Computed values

Task: estimate the DFT (r2SCAN) result for the (100) surface of triclinic Hf3 Mo1 O9 (P-1) (on: cation).
Answer: adsorption energy of H2O on a metal or metalloid ion -1.64 eV, adsorption energy of NH3 on a metal or metalloid ion -1.78 eV and adsorption energy of H2O on a metal or metalloid ion less that of NH3 0.14 eV

Q: What does DFT (r2SCAN) give for hexagonal La5 Mg1 Sn3 (P6$_3$/mcm)?
A: The magnetisation is 0.11 T and the spin polarisation at Fermi level is 47 %.

Task: estimate the DFT (r2SCAN) result for monoclinic Al1 Nb1 O7 Sc2 (Cm).
Answer: onset of strong absorption (10 per μm) 4.887 eV, reflectance at 589 nm 11.48 %, refractive index at 589 nm 2.025, extinction coefficient at 589 nm 0.000, refractive index at 193 nm 2.400 and extinction coefficient at 193 nm 0.946

Task: estimate the DFT (r2SCAN) result for monoclinic Ga1 Ni1 Sr1 (C2/m).
Answer: plasma frequency 3.75 eV, rms Fermi velocity 4.31 ×10⁵ m/s, resistivity times mean free path 16.2 ×10⁻¹⁶ Ω m², lowest plasma frequency 2.61 eV, highest plasma frequency 4.80 eV and resistivity times mean free path along best axis 10.9 ×10⁻¹⁶ Ω m²

Task: estimate the PBEsol+DMFT at 600 K with a fixed double counting, paramagnetic result for orthorhombic Gd2 Ni8 P1 (Amm2).
Answer: paramagnet's gap by DMFT 0.0 eV, mass enhancement by DMFT 1.54, electronic heat capacity coefficient γ by DMFT, per formula unit 29.7 mJ/(mol K²), largest instantaneous local moment along one axis by DMFT 1.03 μB and paramagnet's largest lasting local moment along one axis by DMFT 0.14 μB

Q: What does DFT (r2SCAN) give for the Sn 3d core level of tetragonal SrSnO3 (I4/mcm) (reference: white tin, in space group 141)?
A: The binding energy from the valence band top is 484.23 eV, the binding energy shift is -0.67 eV, the initial state part of the shift is -2.46 eV and the screening part of the shift is 1.79 eV.

Q: What does r2SCAN+rVV10 give for orthorhombic La3 Sb1 Se2 (Immm)?
A: The states at Fermi level with spin-orbit coupling is 0.49 per eV per atom.

Q: What does r2SCAN shifted to the HSE06 gap give for monoclinic O4 Rb2 Zn3 (C2/c)?
A: The refractive index at long wavelengths is 1.83, the electronic permittivity is 3.35, the refractive index at 589 nm is 1.88, the birefringence at long wavelengths is 0.017, the birefringence at 589 nm is 0.019 and the Abbe number is 19.